crystal; symmetry; system; theory; remark; result
NdCuSn; P63mc; -; DFT (r2SCAN); metallic, and in good metals electrons carry most of the heat; "ratio of bulk to shear moduli (K/G) 1.63; longitudinal elastic wave velocity (vl) 4.23 km/s; shear-wave speed cs 2.46 km/s; average sound velocity 2.73 km/s; θD 285 K; κ_min 0.63 W/m-K"
Y₄Ge₃; I4̄3d, cubic; -; DFT (r2SCAN); -; "plasma frequency ωp 0.62 eV; r.m.s. Fermi speed 2.98 ×10⁵ m/s; ρλ 527 ×10⁻¹⁶ Ω m²"
PtNiB₂; Pmn2₁, orthorhombic; -; optB86b-vdW; -; E_f -0.1 eV/atom
Ta₃W₄N₇; P6̄m2, hexagonal; -; PET-MAD-S 1.6 (machine-learned potential); -; "Hill-averaged shear modulus GH 136.5 GPa; Young's modulus (Voigt–Reuss–Hill average) 354.9 GPa; C11 492.3 GPa; C12 188.1 GPa; C13 183.2 GPa; C33 578.0 GPa"
LiCuHgSiS₄; I4̄, tetragonal; -; hybrid DFT (HSE06); -; "volumetric mass density 4.442 g/cc; mean NN distance 2.247 Å; lattice parameter along the a axis 5.476 Å; unit-cell parameter c 10.65 Å; mean Li-site bond distance (CN = 4) 2.402 Å"
SrMg7Al5; Cm; neutral Mg vacancy (next to 5 Al, 5 Mg and 2 Sr), 26-atom cell; hybrid DFT (HSE06); -; density of states within about 0.4 eV of the Fermi energy 0.357 states/eV per atom
Ho₃GaO₆; Cmc2₁, orthorhombic; at 300 K; DFT (r2SCAN); -; "force from third-order IFCs as % of that from second-order IFCs at classical thermal displacements 16; percentage contribution of four-phonon processes to the scattering of heat-carrying phonons 5; percent of lattice heat conduction due to interband phonon tunneling 6"
Hf₂TiVO₈; Pmm2, orthorhombic; at 4.5 GPa; DFT (r2SCAN); -; "density of states within about 0.4 eV of the Fermi energy 0.133 states/eV per atom; spin polarization near EF 98.22 %; largest local magnetic moment (spin contribution) 1.016 μB"
Y8PdS3; P63mc; -; r2SCAN+rVV10; -; μ_Pd 0.04 μB
Gd6RuCl10; P-1; -; r2SCAN+rVV10; -; me* 16.00 m₀
Sb₂SeS₂; R3̄m, rhombohedral; -; r2SCAN+SOC; The undoped crystal's own electrons and holes change the coefficient by 10 μV/K or more up to 10¹⁸ per cm³ at 600 K and up to 10¹⁹ at 900 K, and the second set's often at heavier doping and lower temperature too. Those values, of which some even have their sign reversed, hang on the gap, and on giving electrons and holes the same relaxation time. r2SCAN usually makes a gap too narrow. HSE06 gives these bands a gap of 0.76 eV; "300 K intrinsic carrier concentration 3.6e+14 cm^-3; 600 K intrinsic carrier concentration 2.9e+17 cm^-3; 900 K intrinsic carrier concentration 3.8e+18 cm^-3"
HgBeTe₂; I4̄2d, tetragonal; -; HSE06+SOC; -; "Seebeck coefficient Sa of the undoped material at 900 K -343 μV K⁻¹; undoped c-axis Seebeck coefficient at 900 K 556 μV K⁻¹"
Sr2CaScSe4; P2/m; -; r2SCAN+rVV10; -; E_f -2.2 eV/atom
CaPbHf₂O₆; Imm2, orthorhombic; -; SevenNet-0+D3(BJ) (machine-learned potential); without LO-TO splitting; ω_max(Γ) 790 cm-1
FeNi; P4/mmm; on the lattice of FePt; PBEsol+DMFT; -; "largest paramagnetic-state d-shell local moment at long times 2.682 μB; max. instantaneous d moment 2.856 μB"
C14H14CoN8O2; P21/c; -; r2SCAN+rVV10; without LO-TO splitting; ω_max(Γ) 3220 cm-1
CuMgPuSe₃; P2₁/m, monoclinic; -; DFT (r2SCAN); -; magnetic polarization J 0.44 T
GaAl3N4; Pm; holes; HSE06+SOC; -; "S (900 K, doping 1e+18 cm⁻³) 800 μV K⁻¹; S (900 K, doping 1e+19 cm⁻³) 602 μV K⁻¹; S (900 K, doping 1e+20 cm⁻³) 405 μV K⁻¹; S (900 K, doping 1e+21 cm⁻³) 216 μV K⁻¹"
potassium lead chloride; P2₁/c, monoclinic; -; BLYP; the highest polar mode's; TO(Γ) frequency 201 cm-1
MnGeOTe; P21/m; -; r2SCAN and HSE06; has imaginary modes; "high-frequency dielectric constant 9.39; RI 3.06; birefringence 0.414; reflectivity below the band gap 0.258; αel 13.5 Å³ per formula unit; highest polar LO phonon frequency 585 cm-1"
La₄As₂O₃S₆; Iba2, orthorhombic; (110) face, outermost layer S, subsurface As and S, from the bulk band edges; hybrid DFT (HSE06); -; surface ionization potential (IP) 5.9 eV
HfS2; R-3m; electrons; r2SCAN+SOC; The undoped crystal's own electrons and holes change the coefficient by 10 μV/K or more up to 10¹⁸ per cm³ at 900 K, and the second set's often at heavier doping and lower temperature too. Those values hang on the gap, and on giving electrons and holes the same relaxation time. r2SCAN usually makes a gap too narrow. HSE06 gives these bands a gap of 1.75 eV; "S (900 K, doping 1e+18 cm⁻³) -682 μV K⁻¹; S (900 K, doping 1e+19 cm⁻³) -496 μV K⁻¹; S (900 K, doping 1e+20 cm⁻³) -301 μV K⁻¹; S (900 K, doping 1e+21 cm⁻³) -129 μV K⁻¹"
Y₂PtZn; Amm2, orthorhombic; -; DFT (r2SCAN); -; "L* 80; CIE 1976 a* coordinate 1; yellowness (b*) 13; CIELAB chroma C* 13"
La₂BeO₄; P2₁/c, monoclinic; -; DFT (r2SCAN); -; "volumetric mass density 6.53 g/cc; formation energy with respect to competing phases 18 meV/atom; atomization energy per atom 6.74 eV/atom"
Ba8As4OF2; I4/mmm; -; r2SCAN+rVV10; -; "energy above the convex hull 30 meV/atom; atomization energy per atom 4.42 eV/atom; volumetric mass density 5.20 g/cc"
BaSrMo₂O₆; I4/mmm, tetragonal; -; hybrid DFT (HSE06); -; calculated bandgap 1.0 eV
LuCo₂Ge₂; I4/mmm, tetragonal; -; DFT (r2SCAN); -; incompressibility 119 GPa
K₄PbO₄; P1̄, triclinic; free carriers (electrons); HSE06+SOC; -; "S (900 K, doping 1e+18 cm⁻³) -560 μV K⁻¹; S (900 K, doping 1e+19 cm⁻³) -363 μV K⁻¹; S (900 K, doping 1e+20 cm⁻³) -177 μV K⁻¹"
MnAl₂WO₈; Cmmm, orthorhombic; -; r2SCAN+U and HSE06; -; "ν of the strongest IR band 574 cm-1; band strength A of the most intense IR absorption 3707 km/mol; total IR intensity 16011 km/mol; highest polar LO phonon frequency 892 cm-1"
CuFe₃(PO₄)₄; Pm, monoclinic; -; r2SCAN+U; -; "Vzz(Cu) -18.7 ×10²¹ V/m²; copper electric field gradient (EFG) asymmetry parameter 0.51; Cu quadrupolar coupling constant CQ (absolute value) 99.7 MHz; Cu NQR frequency ν_NQR (highest line) 52.0 MHz"
Ba₅Sr₄Mg; P4/mmm, tetragonal; -; DFT (r2SCAN); -; "energy above the convex hull 14 meV/atom; atomization energy per atom 1.92 eV/atom; volumetric mass density 3.03 g/cc"
Rb₂AgHCl₆; P2₁/c, monoclinic; -; hybrid DFT (HSE06); -; calculated bandgap 2.0 eV